[r2SCAN with spin–orbit coupling] behoite (beryllium hydroxide), electron carriers: 600 K Seebeck coefficient when doped to 1e+18 carriers per cubic centimeter = -503 uV/K, 600 K Seebeck coefficient when doped to 1e+19 carriers per cubic centimeter = -307 uV/K, 600 K Seebeck coefficient when doped to 1e+20 carriers per cubic centimeter = -131 uV/K
[r2SCAN with HSE06 band edges] Sr4RhTaO8 (Cmmm, no. 65), F on the O site (F_O), 4i site at (0, 0.16, 0), under the growth conditions most favorable for the defect: midgap formation energy = 1.22 eV
[r2SCAN] Sc4ZrCu (P4/mmm, no. 123): bulk resistivity times mean free path along the axis where the product is largest = 25.5 ×10⁻¹⁶ Ω m²
[r2SCAN] Ca3Ni4Al7 (C2/m): stiffness matrix element C11 = 140 GPa, stiffness matrix element C12 = 56.5 GPa, stiffness matrix element C13 = 45.3 GPa, stiffness matrix element C22 = 158 GPa, stiffness matrix element C23 = 61.0 GPa, stiffness matrix element C33 = 140 GPa
[HSE06] AgCo2GaF8 (C2/m): largest sphere-integrated Co moment magnitude = 2.65 μ_B
[r2SCAN] La3Au9Sn2 (Immm): nearest-neighbour Au–Au distance = 2.70 angstrom, first-neighbor distance r(Au–Sn) = 2.78 angstrom, first-neighbor distance r(La–Au) = 3.23 angstrom
[r2SCAN] CaCuGe2 (Cmcm, no. 63), (100)-oriented surface: WF = 3.71 eV
[r2SCAN+rVV10] C8H8AgN3O3 (P-1, no. 2): stiffness matrix element C24 = -0.8 GPa, stiffness matrix element C25 = -0.4 GPa, stiffness matrix element C26 = -4.3 GPa, stiffness matrix element C34 = 3.4 GPa, stiffness matrix element C35 = 4.1 GPa, stiffness matrix element C36 = -1.9 GPa
[r2SCAN] Sc3NiIn5 (P-62m, no. 189): real permittivity ε′ at 633 nm = 0.55, imaginary part of the relative permittivity at 633 nm = 19
[r2SCAN+U+rVV10] Mn2ZrF8·6H2O (C2/c, no. 15): ρ = 2.93 g cm⁻³, formation energy ΔE_cp relative to the most competing phases = -7 meV per atom
[r2SCAN] Ti2NbAs2 (P4/mbm, no. 127): atomic volume = 16.3 Å3/atom
[r2SCAN+U] Y2MnCrO6 (P21/c, no. 14), absolute temperature 600 K: ω at 50% κ_ph accumulation = 80 cm⁻¹, ω at 90% κ_ph accumulation = 287 cm⁻¹
[r2SCAN with HSE06 band edges] FeGe–AlN(0001) interface (remark: this method failed its lab check): electron Schottky barrier = 2.10 eV, hole Schottky barrier = 3.51 eV
[r2SCAN+U] α-manganese sulfate, (110)-oriented surface, O-terminated, with S and 2 O beneath, from the bulk band edges: valence band maximum below the vacuum level = 9.33 eV
[r2SCAN shifted to the HSE06 gap] CaO (Cmcm): index of refraction along a at a wavelength of 589 nm = 1.83, RI at 589 nm (along b) = 1.84, n_c(589 nm) = 1.82 [expt.: CaO (cubic, Fm-3m): refractive index = 1.838 (at 589 nm, 298 K); CaO (lime, rock-salt, Fm-3m): refractive index = 1.846 (at 530 nm)]
[r2SCAN] SrCoZn2Ga (P4/mmm): interband imaginary permittivity ε″ at 3 eV = 17, interband imaginary permittivity ε″ at 5 eV = 6.1
[r2SCAN] Fe5Sb4 (Imm2, no. 44): logarithmic volume derivative of the magnetic moment = 0.93, bulk modulus = 95.8 GPa
[r2SCAN+rVV10] Li2AmBr6 (P-31m): electron effective mass m_n* (density of states) = 8.7 m₀, N_c at 300 K = 6.4e+20 cm⁻³, energy separation to the next conduction band of the same spin = 0.00 eV, hole effective mass = 2.0 m₀, density-of-states mass m_d* for holes = 3.7 m₀, effective density of states in the valence band at 300 K = 1.8e+20 cm⁻³
[r2SCAN+rVV10] P-43m Cu3TaS4(110) on F-43m BP(110): shortest nearest-neighbour distance across the interface = 1.96 angstrom
[r2SCAN] YMg2Pd (Cmcm, no. 63): width of the energy range where the principal components of Re ε differ in sign = 0.00 eV, mean interband ε″ (800–2500 nm) = 44
[r2SCAN] Mg4IrPt3 (P4/mmm, no. 123): density of states at the Fermi level = 0.20 per eV per atom
[r2SCAN] ZnPd5Al4 (P4/mmm, no. 123): intrinsic resistivity at 300 K = 8.9 uOhm cm
[r2SCAN] HfRhAu2 (Pmmn, no. 59): real permittivity ε′ at 633 nm = 7.4, imaginary part of the relative permittivity at 633 nm = 18
[r2SCAN+rVV10] HfNI bilayer: separation work = 0.298 J m-2, shear stiffness K_s = 9.98 GPa/nm, gap between the layers' outermost nuclei = 3.58 angstrom